HfV2Mn3 (P4/mmm)
functional: r2SCAN
energy above the convex hull: 46 meV/atom
cohesive energy: 4.39 eV atom⁻¹
electronic density of states at the Fermi level N(EF): 0.59 per eV per atom
bare Sommerfeld coefficient: 8.28 mJ/(mol K²)
mass density: 8.21 g cm⁻³
spin-orbit-corrected formation energy per atom: -0.163 eV atom⁻¹

Y2Ni3Ge (R-3m)
functional: r2SCAN
energy above the convex hull: 102 meV/atom
cohesive energy: 4.85 eV atom⁻¹
electronic density of states at the Fermi level N(EF): 0.55 per eV per atom
bare Sommerfeld coefficient: 7.74 mJ/(mol K²)
mass density: 7.42 g cm⁻³

Y4Rh3In (P4/mmm)
functional: r2SCAN
energy above the convex hull: 93 meV/atom
cohesive energy: 5.14 eV atom⁻¹
electronic density of states at the Fermi level N(EF): 0.55 per eV per atom
bare Sommerfeld coefficient: 10.40 mJ/(mol K²)
mass density: 7.50 g cm⁻³

MgHf3Fe8 (R3m)
functional: r2SCAN
energy above the convex hull: 43 meV/atom
cohesive energy: 4.99 eV atom⁻¹
electronic density of states at the Fermi level N(EF): 0.60 per eV per atom
bare Sommerfeld coefficient: 16.9 mJ/(mol K²)
mass density: 9.76 g cm⁻³
spin-orbit-corrected formation energy per atom: -0.154 eV atom⁻¹

RuPt (R-3m)
functional: r2SCAN
energy above the convex hull: 26 meV/atom
cohesive energy: 6.00 eV atom⁻¹
electronic density of states at the Fermi level N(EF): 0.86 per eV per atom
bare Sommerfeld coefficient: 4.08 mJ/(mol K²)
mass density: 17.02 g cm⁻³
spin-orbit-corrected formation energy per atom: -0.003 eV atom⁻¹

CaFeTa2N4 (Cmcm)
functional: r2SCAN
energy above the convex hull: 123 meV/atom
cohesive energy: 6.32 eV atom⁻¹
electronic density of states at the Fermi level N(EF): 0.09 per eV per atom
bare Sommerfeld coefficient: 1.76 mJ/(mol K²)
mass density: 9.57 g cm⁻³
spin-orbit-corrected formation energy per atom: -1.091 eV atom⁻¹

MgCr2O2(PO4)2 (Fddd)
functional: r2SCAN+U
energy above the convex hull: 83 meV/atom
electronic density of states at the Fermi level N(EF): 0.09 per eV per atom
bare Sommerfeld coefficient: 3.1 mJ/(mol K²)
mass density: 3.78 g cm⁻³

MnNbS4 (C2/m)
functional: r2SCAN+rVV10
energy above the convex hull: 74 meV/atom
cohesive energy: 4.71 eV atom⁻¹
electronic density of states at the Fermi level N(EF): 0.32 per eV per atom
bare Sommerfeld coefficient: 4.56 mJ/(mol K²)
mass density: 3.94 g cm⁻³

MgPd5Au2 (Pbam)
functional: r2SCAN
energy above the convex hull: 0.0 meV/atom
cohesive energy: 3.95 eV atom⁻¹
electronic density of states at the Fermi level N(EF): 0.64 per eV per atom
bare Sommerfeld coefficient: 12.08 mJ/(mol K²)
mass density: 12.61 g cm⁻³
spin-orbit-corrected formation energy per atom: -0.325 eV atom⁻¹

Hf2Ni2Zn3 (C2/m)
functional: r2SCAN
energy above the convex hull: 0.0 meV/atom
cohesive energy: 4.17 eV atom⁻¹
electronic density of states at the Fermi level N(EF): 0.52 per eV per atom
bare Sommerfeld coefficient: 8.54 mJ/(mol K²)
mass density: 10.69 g cm⁻³
spin-orbit-corrected formation energy per atom: -0.397 eV atom⁻¹

ZnGa4Bi (C2/m)
functional: r2SCAN
energy above the convex hull: 119 meV/atom
cohesive energy: 2.41 eV atom⁻¹
electronic density of states at the Fermi level N(EF): 0.20 per eV per atom
bare Sommerfeld coefficient: 2.82 mJ/(mol K²)
mass density: 7.09 g cm⁻³
spin-orbit-corrected formation energy per atom: 0.119 eV atom⁻¹

Cu6ZnGe (P-6m2)
functional: r2SCAN
energy above the convex hull: 10 meV/atom
cohesive energy: 3.62 eV atom⁻¹
electronic density of states at the Fermi level N(EF): 0.29 per eV per atom
bare Sommerfeld coefficient: 5.52 mJ/(mol K²)
mass density: 8.91 g cm⁻³

CmCH (C2/m)
functional: r2SCAN
energy above the convex hull: 0.0 meV/atom
cohesive energy: 5.04 eV atom⁻¹
electronic density of states at the Fermi level N(EF): 0.24 per eV per atom
bare Sommerfeld coefficient: 0.67 ×10⁻⁴ k_B/K per atom
mass density: 10.39 g cm⁻³
total magnetization: 0.00 μB per formula unit

HoZrSb (I4/mmm)
functional: r2SCAN+rVV10
energy above the convex hull: 0.0 meV/atom
electronic density of states at the Fermi level N(EF): 0.93 per eV per atom
bare Sommerfeld coefficient: 6.54 mJ/(mol K²)
mass density: 8.47 g cm⁻³
total magnetic moment without the 4f contribution: 0.18 μB per formula unit
spin-orbit-corrected formation energy per atom: -0.941 eV atom⁻¹

Mg14CrCu (Amm2)
functional: r2SCAN
energy above the convex hull: 74 meV/atom
cohesive energy: 1.90 eV atom⁻¹
electronic density of states at the Fermi level N(EF): 0.33 per eV per atom
bare Sommerfeld coefficient: 12.5 mJ/(mol K²)
mass density: 2.25 g cm⁻³

La7Ir5In6Ge3 (P-6)
functional: r2SCAN
energy above the convex hull: 6 meV/atom
cohesive energy: 5.07 eV atom⁻¹
electronic density of states at the Fermi level N(EF): 0.77 per eV per atom
bare Sommerfeld coefficient: 38.0 mJ/(mol K²)
mass density: 9.25 g cm⁻³
spin-orbit-corrected formation energy per atom: -0.818 eV atom⁻¹

Ti2Pd9Ge (P4/mmm)
functional: r2SCAN
energy above the convex hull: 26 meV/atom
cohesive energy: 4.74 eV atom⁻¹
electronic density of states at the Fermi level N(EF): 0.17 per eV per atom
bare Sommerfeld coefficient: 4.9 mJ/(mol K²)
mass density: 10.56 g cm⁻³

ytterbium monoxide (YbO) (Fm-3m)
functional: r2SCAN
energy above the convex hull: 0.0 meV/atom
cohesive energy: 5.61 eV atom⁻¹
electronic density of states at the Fermi level N(EF): 0.51 per eV per atom
bare Sommerfeld coefficient: 2.40 mJ/(mol K²)
mass density: 11.56 g cm⁻³
spin-orbit-corrected formation energy per atom: -3.176 eV atom⁻¹

FeCoAlGe (P4mm)
functional: r2SCAN
energy above the convex hull: 178 meV/atom
cohesive energy: 4.33 eV atom⁻¹
electronic density of states at the Fermi level N(EF): 0.22 per eV per atom
bare Sommerfeld coefficient: 2.08 mJ/(mol K²)
mass density: 7.76 g cm⁻³

HfRhIrSn (I-4m2)
functional: r2SCAN
energy above the convex hull: 52 meV/atom
cohesive energy: 6.32 eV atom⁻¹
electronic density of states at the Fermi level N(EF): 0.16 per eV per atom
bare Sommerfeld coefficient: 1.48 mJ/(mol K²)
mass density: 14.65 g cm⁻³
spin-orbit-corrected formation energy per atom: -0.770 eV atom⁻¹

Co4PdSe8 (F-43m)
functional: r2SCAN
energy above the convex hull: 32 meV/atom
cohesive energy: 3.64 eV atom⁻¹
electronic density of states at the Fermi level N(EF): 0.39 per eV per atom
bare Sommerfeld coefficient: 12.0 mJ/(mol K²)
mass density: 6.52 g cm⁻³

MnAu8Zn2 (C2/m)
functional: r2SCAN
energy above the convex hull: 9 meV/atom
cohesive energy: 3.23 eV atom⁻¹
electronic density of states at the Fermi level N(EF): 0.24 per eV per atom
bare Sommerfeld coefficient: 6.3 mJ/(mol K²)
mass density: 15.91 g cm⁻³
spin-orbit-corrected formation energy per atom: -0.190 eV atom⁻¹

Mo2O4(PO4) (P212121)
functional: r2SCAN+U
energy above the convex hull: 22 meV/atom
electronic density of states at the Fermi level N(EF): 0.07 per eV per atom
bare Sommerfeld coefficient: 1.8 mJ/(mol K²)
mass density: 3.87 g cm⁻³

Gd5Mg3 (P4/mmm)
functional: r2SCAN
energy above the convex hull: 5 meV/atom
cohesive energy: 3.22 eV atom⁻¹
electronic density of states at the Fermi level N(EF): 0.70 per eV per atom
bare Sommerfeld coefficient: 13.20 mJ/(mol K²)
mass density: 5.96 g cm⁻³

Li7Nb12O24 (P-1)
functional: r2SCAN
energy above the convex hull: 75 meV/atom
cohesive energy: 6.23 eV atom⁻¹
electronic density of states at the Fermi level N(EF): 0.14 per eV per atom
bare Sommerfeld coefficient: 14.6 mJ/(mol K²)
mass density: 5.49 g cm⁻³

manganese aluminum germanide (MnAlGe) (Cm)
functional: r2SCAN
energy above the convex hull: 146 meV/atom
cohesive energy: 3.64 eV atom⁻¹
electronic density of states at the Fermi level N(EF): 0.29 per eV per atom
bare Sommerfeld coefficient: 2.04 mJ/(mol K²)
mass density: 6.02 g cm⁻³
observed: MnAlGe (tetragonal, P4/nmm): density = 5.65 g/cm³

Y2Ru2B2C (C2/m)
functional: r2SCAN
energy above the convex hull: 11 meV/atom
cohesive energy: 6.41 eV atom⁻¹
electronic density of states at the Fermi level N(EF): 0.35 per eV per atom
bare Sommerfeld coefficient: 5.81 mJ/(mol K²)
mass density: 6.58 g cm⁻³

Mg2RhPd (P4/mmm)
functional: r2SCAN
energy above the convex hull: 0.0 meV/atom
cohesive energy: 3.88 eV atom⁻¹
electronic density of states at the Fermi level N(EF): 0.26 per eV per atom
bare Sommerfeld coefficient: 2.40 mJ/(mol K²)
mass density: 7.09 g cm⁻³

Sb8S9 (R-3m)
functional: r2SCAN+rVV10
energy above the convex hull: 79 meV/atom
cohesive energy: 3.15 eV atom⁻¹
electronic density of states at the Fermi level N(EF): 0.03 per eV per atom
bare Sommerfeld coefficient: 1.0 mJ/(mol K²)
mass density: 4.85 g cm⁻³
spin-orbit-corrected formation energy per atom: -0.193 eV atom⁻¹

YRh2Sn (I4/mmm)
functional: r2SCAN
energy above the convex hull: 0.0 meV/atom
cohesive energy: 5.39 eV atom⁻¹
electronic density of states at the Fermi level N(EF): 0.34 per eV per atom
bare Sommerfeld coefficient: 3.24 mJ/(mol K²)
mass density: 9.53 g cm⁻³
spin-orbit-corrected formation energy per atom: -0.817 eV atom⁻¹

Ca2PuIr2 (Immm)
functional: r2SCAN
energy above the convex hull: 0.0 meV/atom
cohesive energy: 4.88 eV atom⁻¹
electronic density of states at the Fermi level N(EF): 0.49 per eV per atom
bare Sommerfeld coefficient: 5.75 mJ/(mol K²)
mass density: 10.1 g cm⁻³
spin-orbit-corrected formation energy per atom: -0.535 eV atom⁻¹

Rb4Se5S3 (C2/m)
functional: r2SCAN+rVV10
energy above the convex hull: 117 meV/atom
cohesive energy: 2.88 eV atom⁻¹
electronic density of states at the Fermi level N(EF): 0.28 per eV per atom
bare Sommerfeld coefficient: 7.9 mJ/(mol K²)
mass density: 3.44 g cm⁻³